We ran BLYP on CdI2-type FeI$_2$ (remark: it relaxed far from the starting structure) and found that its cell volume V is 172.0 Å³ and its number of formula units Z is 1.
We ran PBEsol on KO$_3$I in #11 and found that its volume of the unit cell is 188.8 Å³, its number of atoms in the cell is 10 and its volume per atom is 18.88 Å³.
We ran vdW-DF3-opt1 on Ge$_3$SbGaTe$_6$ in #160 and found that its unit cell volume (hexagonal axes, Z = 3) is 916.6 Å³.
We ran HSE06 on Mg$_4$Ca$_2$P$_3$Cl$_3$ in #147 and found that its cell volume is 587.0 Å³ and its number of atoms in the cell is 24.
We ran HSE12 on Hf3ZrV4Ge4 in I4mm and found that its unit cell volume (24 atoms) is 393.3 Å³ and its volume per atom is 16.39 Å³.
When Al$_4$Pt$_2$Co in #12 is calculated with MACE-MPA-0 (machine-learned potential), the unit cell volume (14 atoms) is 208.6 Å³.
We ran r²SCAN+rVV10 on GaWTi$_2$ in #123 and found that its unit cell volume (4 atoms) is 62.64 Å³.
When Ga$_2$BAsSb$_2$ in #44 is calculated with PBE, the unit cell volume is 286.5 Å³ and the number of atoms in the cell is 12.
We ran PBE on BiBa$_6$B$_3$S$_{12}$ in #14 and found that its conventional cell volume is 2319 Å³ and its number of atoms in the cell is 88.
When SnCdGeO$_4$ in #26 is calculated with PBEsol, the cell volume is 183.0 Å³, the number of formula units Z is 2 and the volume per atom is 13.07 Å³.
We ran r²SCAN on AuPd$_4$Ca$_2$As$_3$ in #115 and found that its unit cell volume (Z = 1) is 192.4 Å³.
When Au in Fm-3m is calculated with PBEsol, the unit cell volume is 67.97 Å³, the number of atoms in the cell is 4 and the volume per atom is 16.99 Å³.
We ran r²SCAN+rVV10 on Sn$_4$CdZnSr$_4$O$_2$S$_{12}$ in #81 and found that its unit cell volume is 602.6 Å³ and its number of formula units Z is 1.
When Ca2MgCr2O8·2H2O in P-1 is calculated with r²SCAN+U, the unit cell volume is 197.2 Å³ and the number of atoms in the cell is 19.
When Na2PdF3Br in Amm2 is calculated with SevenNet-0 (machine-learned potential), the unit cell volume is 233.3 Å³ and the number of formula units Z is 2.
When Hg$_2$Zr$_3$CN in #160 is calculated with r²SCAN, the cell volume V (hexagonal axes) is 353.2 Å³ and the number of atoms in the cell is 21.